DFT results

r2SCAN gives MoPd9Au2 (space group P4/mmm) a mean Bader atomic volume of molybdenum of 13.2 Å^3, a mean Bader atomic volume of palladium of 15.1 Å^3 and a mean Bader atomic volume of gold of 17.5 Å^3.
r2SCAN+U gives RhCoBaO6 (space group P1, #1) a per-atom electron population of the occupied Ba(5p) states of 5.9, a VBM-referenced center of mass of the occupied Ba 5p partial DOS of -10.58 eV, a per-atom electron population of the occupied Co(3d) states of 6.9, a VBM-referenced center of mass of the occupied Co 3d partial DOS of -3.46 eV, a per-atom electron population of the occupied Rh(4d) states of 6.5 and a VBM-referenced center of mass of the occupied Rh 4d partial DOS of -4.45 eV.
r2SCAN+rVV10 with HSE06 band edges gives PtO2(010)/Si(110) a VBM of PtO2 relative to Si of -0.256 eV and a CBM of PtO2 relative to Si of 0.741 eV.
GAM predicts that InAl5Rh2Y6Ge4 (space group Amm2, #38) (remark: doubtful: it includes the strain energy of another functional's geometry) has an excess enthalpy over a mechanical mixture of P-62m Y3RhAl3Ge2 and P-62m Y3RhIn3Ge2 of 7.034 meV atom⁻¹.
HSE06 gives MoW2HfSi7As (space group Cmmm, #65) (dopants far apart) a DOS near EF (about ±0.4 eV) of 0.219 states/eV per atom.
HSE06 + spin-orbit coupling gives ZnSe/ZnS on ZnS0.5Se0.5(001) a CBM of ZnS relative to ZnSe of 0.194 eV, a VBM of ZnSe relative to ZnS of 0.661 eV, a calculated band gap of ZnSe of 2.33 eV and a calculated band gap of ZnS of 3.18 eV.
r2SCAN predicts that Sr2ZnSn3 (space group Cm) has a CIE L* of 74, a CIELAB a* (+ red, − green) of -1, a b* of 0.00 and a C* (CIELAB color) of 1.
r2SCAN+rVV10 gives PuPbAg2Cl8 (space group P-1, #2) an effective mass of electrons of 33.00 m₀.
When Mn3B4 (Immm) is measured, the ordered moment is 2.92 μB (orthorhombic, for Mn, 4.2 K, Mn I site). HLE17 gives Mn3B4 (space group Immm, #71) a DOS near EF (about ±0.2 eV) of 0.282 states/eV per atom, a degree of spin polarisation around EF of 5.21 % and a largest local magnetic moment (spin contribution) of 2.769 μB.
r2SCAN predicts that In2Pt3Sc (space group Cmmm, #65) has an Im ε_inter at ħω = 0.5 eV of 103, an Im ε_inter at ħω = 0.75 eV of 43, an Im ε_inter at ħω = 1 eV of 27, an Im ε_inter at ħω = 1.25 eV of 21, an Im ε_inter at ħω = 1.5 eV of 24 and an Im ε_inter at ħω = 2 eV of 22.
r2SCAN gives crystalline Ti3HfN4 on amorphous ZrO2 with 7 O/nm² between them (remark: a learned potential made the glass) a workfunction of the detached gate metal of 6.157 eV.
r2SCAN+rVV10 gives GdAlCl6 (space group C2) an enthalpy of formation of -2.22 eV atom⁻¹.